First-principles data

Formula  Space group  Case  Method  Remark  E(0/2-) - E_VBM [eV]  E_CBM - E(0/2-) [eV]
Y2MoO3(SeO3)3  P-1  interstitial O  r2SCAN with HSE06 band edges  further charges may be stable  2.51  1.67